Calculations on zirconium digermanide in No. 180 with DFT (PBEsol) yield a conventional cell volume (Z = 3) of 158.9 Å³ and a volume per atom of 17.66 Å³.
With MACE-MPA-0 (machine-learned potential), we obtain for NiSi₂YZn in No. 119 a unit cell volume of 160.5 Å³ and a number of formula units Z of 2.
Calculations on hexagonal Sc3In in P63/mmc with vdW-DF-cx yield a unit-cell volume (Z = 2) of 179.0 Å³.
Calculations on Br₂CaO in No. 8 with DFT (r2SCAN) yield a unit-cell volume (8 atoms) of 193.3 Å³ and a volume per atom of 24.16 Å³.
Calculations on In2GaN3 in I-4m2 with DFT (PBEsol) yield a cell volume V (12 atoms) of 168.3 Å³ and a volume per atom of 14.03 Å³.
Calculations on AgAlS2 in P-4m2 with DFT (PBEsol) yield a volume of the unit cell of 82.69 Å³ and a number of formula units Z of 1.
Calculations on CdI₂Sb₂ in No. 166 with r2SCAN+D4 yield a unit cell volume (hexagonal axes) of 552.3 Å³ and a number of atoms in the cell of 15.
Calculations on Ti3W3Ge2Si in P-62m with r2SCAN-L yield a unit cell volume of 139.6 Å³ and a number of atoms in the cell of 9.
With DFT (PBEsol), we obtain for CrRh₃ in No. 221 a cell volume V of 52.26 Å³ and a number of formula units Z of 1.
With r2SCAN+rVV10, we obtain for Au₃CsS₂ in No. 164 a cell volume of 167.0 Å³ and a number of formula units Z of 1.
Calculations on BeCaHSb in No. 156 with DFT (PBEsol) yield a unit cell volume (4 atoms) of 67.01 Å³ and a volume per atom of 16.75 Å³.
Calculations on CdMg₂S₄Zn in No. 160 with DFT (r2SCAN) yield a cell volume V (hexagonal axes) of 540.9 Å³, a number of formula units Z of 3 and a volume per atom of 22.54 Å³.
Calculations on yttrium scandate in No. 156 with DFT (PBEsol) yield a conventional cell volume of 60.53 Å³ and a number of atoms in the cell of 5.
Calculations on Br₁₂Cs₄Pb₃Sn in No. 229 with DFT (r2SCAN) yield a unit cell volume (40 atoms) of 1652 Å³.
Calculations on LaVO3 in R-3c with MACE-MPA-0 (machine-learned potential) yield a cell volume (hexagonal axes, Z = 6) of 375.1 Å³ and a volume per atom of 12.50 Å³.
With DFT (r2SCAN), we obtain for IrLi₂Sr in No. 166 a unit cell volume (hexagonal axes) of 237.6 Å³ and a number of atoms in the cell of 12.
With DFT (PBEsol), we obtain for CsSnBr3 in I4/mcm a conventional cell volume of 755.5 Å³ and a number of formula units Z of 4.
With DFT (r2SCAN), we obtain for Ga₄Mn₃ in No. 12 a cell volume (42 atoms) of 636.3 Å³.
With DFT (r2SCAN), we obtain for GdO₂₄Sc₁₄Ti in No. 1 a cell volume V (Z = 1) of 481.6 Å³.
With N12-SX, we obtain for MgHfIrGa in F-43m a unit cell volume (16 atoms) of 267.0 Å³.
Calculations on AuCl₂INaRb₃ in No. 6 with PBEsol+D3 yield a unit-cell volume of 279.4 Å³, a number of atoms in the cell of 8 and a volume per atom of 34.92 Å³.
With rev-vdW-DF2, we obtain for As in Cmce a unit-cell volume of 183.4 Å³ and a number of atoms in the cell of 8.
Calculations on CdMgO₄Zn₂ in No. 6 with MACE-MPA-0 (machine-learned potential) yield a cell volume V of 107.1 Å³ and a number of formula units Z of 1.
With DFT (r2SCAN), we obtain for Al₂Ba₂Bi₂La₈O₃ in No. 139 a unit-cell volume of 983.3 Å³, a number of atoms in the cell of 34 and a volume per atom of 28.92 Å³.
Calculations on CoFe in No. 221 with EAM (force field) yield a conventional cell volume of 22.75 Å³ and a number of atoms in the cell of 2.
With r2SCAN+rVV10, we obtain for MgTe₇Tl₄ in No. 113 a conventional cell volume (24 atoms) of 761.5 Å³.
Calculations on Ir₂MnRu in No. 139 with DFT (r2SCAN) yield a volume of the conventional unit cell of 110.2 Å³ and a number of formula units Z of 2.
With DFT (r2SCAN), we obtain for BiKMg in No. 194 a unit cell volume of 219.6 Å³ and a number of atoms in the cell of 6.
With MACE-MPA-0 (machine-learned potential), we obtain for BaMn₂Sb₂Sn₂Sr in No. 38 a unit cell volume of 451.3 Å³ and a number of atoms in the cell of 16.
Calculations on HfN₄Zr₂ in No. 36 with DFT (r2SCAN) yield a cell volume (Z = 4) of 339.4 Å³ and a volume per atom of 12.12 Å³.
With DFT (r2SCAN), we obtain for Bi₂CaSc in No. 166 a unit-cell volume (hexagonal axes, 12 atoms) of 366.0 Å³.
Calculations on hexagonal tungsten carbide with DFT (PBE) yield a cell volume (2 atoms) of 21.10 Å³.